Computed values

Calculations on ordered Si0.5Sn0.5 in P63mc (-1.5% biaxial strain parallel to (0001)) with DSH yield a calculated Eg of 0.9 eV.